We ran r²SCAN on Sc3ZrN4 (space group #65) and found that its ħω_p,a is 5.1 eV, its ωp (E ∥ b) is 4.9 eV and its plasma energy along the c axis is 5.1 eV. When CsNaGeF6 (space group #57) is calculated with r²SCAN, the Frohlich constant for electrons is 5.91 and the mean longitudinal optical phonon energy is 29 meV. We ran r²SCAN on Hf2CoP (space group P21/m) and found that its second-order elastic constant C11 is 325 GPa, its second-order elastic constant C12 is 127 GPa, its second-order elastic constant C13 is 99.3 GPa, its second-order elastic constant C22 is 260 GPa, its second-order elastic constant C23 is 136 GPa and its second-order elastic constant C33 is 260 GPa. When Rb4Cd2PbSn (space group #38) is calculated with r²SCAN shifted to the HSE06 gap + SOC, the computed absorption edge offset above Eg is 0.29 eV, the lowest photon energy with direct absorption coefficient α_dir ≥ 10 μm⁻¹ is 1.46 eV, the coefficient of direct absorption for 589 nm light is 58 per μm and the theoretical maximum power conversion efficiency of a 0.5 μm thick solar cell from direct absorption is 10.2 %. We ran r²SCAN+rVV10 on C10H16CdN2O4S4 (space group P-1) and found that its CBM effective mass is 5.60 m0. We ran r²SCAN+rVV10 on the (001) surface of Al2Te5 (space group C2/m) (ending in half a plane of Te over Te and AlTe, from the bulk band edges) and found that its surface electron affinity (EA) is 4.0 eV. When BaAsS2 (space group #14) is calculated with r²SCAN+rVV10, the hole effective mass at 5 degrees from the crystallographic a direction is 0.59 m0, the valence-band hole effective mass at an angle of 5° to the reciprocal axis c* is 2.6 m0 and the mh* along b is 7.6 m0. We ran BEEF-vdW on KRhS2 (space group R3m) and found that its wavenumber of the lowest-lying optical phonon at the Brillouin zone centre (negative if imaginary) is 102.2 cm-1. When Mg on the W site in tetragonal strontium magnesium tungstate is calculated with r²SCAN with HSE06 band edges (remark: further charges may be stable), the zero-phonon line (ZPL) for electron capture at q = -3 is 2.20 eV, the relaxation energy E_rel (electron capture, initial charge -3) is 1.02 eV, the mean phonon energy Eph for capture of an electron by the -3 charge state is 54 meV, the lower bound on the Huang–Rhys factor S for electron capture in charge state -3 is 18.8, the classical CC-diagram barrier to nonradiative electron trapping by a defect of charge -3 is 0.34 eV and the emission maximum assuming radiative electron capture by a center of charge -3 is 1.18 eV. When C16H17BrN2O4 (space group #2) is calculated with r²SCAN+rVV10, the conduction-band effective mass at 7° from [1−1−1] is 5.0 m0 and the conduction-band effective mass at 11° from [1−11] is 14 m0. We ran r²SCAN on Hf3Co8Pd (space group #160) and found that its magnetization M is 0.9 μB per atom. When Na2AgCl3 (space group #71) (-1% biaxial strain in the (001) plane) is calculated with PBEsol+D3(BJ), the strain energy is 0.872 meV/atom and the average in-plane normal stress (+ tensile, − compressive) is -0.600 GPa. We ran r²SCAN on a substitutional Zn impurity at the Ni site in TiNiGe (space group #189) (11.1% Zn) and found that its lattice constant a is 6.227 Å, its lattice parameter c is 3.724 Å, its average distance from the impurity site to the 12 nearest atoms is 2.721 Å and its change in cell volume per atom is 1.164 %. We ran r²SCAN+rVV10 on AmSe2I2 (space group #2) and found that its volume per atom is 35 A^3/atom. When C8H10N4OS2 (space group #4) is calculated with r²SCAN+rVV10, the conduction-band effective mass along a is 2.1 m0 and the electron effective mass along [010] is 11 m0. When Ti4Co2Ni3 (space group #12) is calculated with r²SCAN, the second-order elastic constant C44 is 63.7 GPa, the second-order elastic constant C55 is 49.7 GPa, the second-order elastic constant C66 is 88.7 GPa, the second-order elastic constant C15 is 35.8 GPa, the second-order elastic constant C25 is -16.0 GPa and the second-order elastic constant C35 is -23.1 GPa. We ran r²SCAN on CaPdTe (space group P63mc) and found that its perceptual lightness L* is 73, its a* value is -2, its CIELAB yellow-blue coordinate b* is 3 and its C* is 3. We ran r²SCAN+DMFT at 600 K on TaMoN (space group #129) and found that its proportion of states on the magnetic ions at the poorer edge of the DMFT band gap, defined as 0 if the gap is absent or set by a broad band is 0.00 %. We ran HSE on TiZrBi (space group I4/mmm) and found that its wavenumber of the lowest-lying optical phonon at the Brillouin zone centre (negative if imaginary) is 60.98 cm-1. We ran r²SCAN on Hf2Pd2GaBi (space group #122) and found that its Ga 4p orbital occupancy per atom is 2.6, its DOS-weighted average of E − E_VBM over occupied Ga 4p states is -2.18 eV, its Bi 6s orbital occupancy per atom is 1.6, its DOS-weighted average of E − E_VBM over occupied Bi 6s states is -11.89 eV, its Bi 6p orbital occupancy per atom is 3.6 and its DOS-weighted average of E − E_VBM over occupied Bi 6p states is -3.57 eV. When MgNiCo3O8 (space group #166) is calculated with r²SCAN+U, the incompressibility is 111 GPa. When Y2Rh5Ga2Bi (space group P4/mbm) is calculated with r²SCAN, the interband part of Im ε(ω) at a photon energy of 0.5 eV is 48, the interband part of Im ε(ω) at a photon energy of 0.75 eV is 39, the interband part of Im ε(ω) at a photon energy of 1 eV is 44, the interband part of Im ε(ω) at a photon energy of 1.25 eV is 33, the interband part of Im ε(ω) at a photon energy of 1.5 eV is 26 and the interband part of Im ε(ω) at a photon energy of 2 eV is 18. We ran HSE06 + SOC on mobile electrons in kesterite-type copper zinc germanium sulfide and found that its highest power factor normalised by the relaxation time at 300 K is 5.5 ×10¹⁰ W/(m K² s), its highest power factor normalised by the relaxation time at 600 K is 17 ×10¹⁰ W/(m K² s) and its highest power factor normalised by the relaxation time at 900 K is 29 ×10¹⁰ W/(m K² s). When AgCuAl2Te4 (space group I-4) (+2% biaxial strain in the (100) plane) is calculated with r²SCAN+rVV10+SOC, the strain energy is 4.300 meV/atom and the average in-plane normal stress (+ tensile, − compressive) is 1.183 GPa.